{"compound": "SrMg2Ir2", "space_group": "I4/mmm", "system": "(100) surface, 10.9 Å film", "method": "revTPSS", "work function Φ [eV]": 3.74}
{"compound": "Fe2MnAl", "space_group": "I4mm, No. 107", "system": "(001) surface plane, top layer 2 Fe, then MnAl", "method": "r2SCAN", "work function Φ [eV]": 4.61}
{"compound": "BaSn2S2", "space_group": "P-3m1, No. 164", "system": "(10-11) surface plane", "method": "r2SCAN+rVV10", "work function Φ [eV]": 4.32}
{"compound": "dinickel boride", "space_group": "Fm-3m, No. 225", "system": "(110) surface plane, 8.5 Å slab", "method": "r2SCAN+rVV10", "work function Φ [eV]": 5.06}
{"compound": "Mg17GaAl11", "space_group": "Cm, No. 8", "system": "(110) surface plane, top layer a half-occupied layer of Mg, then 2 Mg and 2 Al", "method": "r2SCAN", "work function Φ [eV]": 3.63}
{"compound": "Mg2Ni3P", "space_group": "R-3m, No. 166", "system": "(02-21) surface plane, spin-restricted", "method": "r2SCAN+rVV10", "work function Φ [eV]": 4.35}
{"compound": "TaZn3", "space_group": "Pm-3m, No. 221", "system": "(311) surface plane", "method": "r2SCAN", "work function Φ [eV]": 4.14}
{"compound": "Sr2Au4Ge3Si", "space_group": "P-4m2", "system": "(001) surface, ending in half a plane of Sr over Au", "method": "r2SCAN", "work function Φ [eV]": 2.03}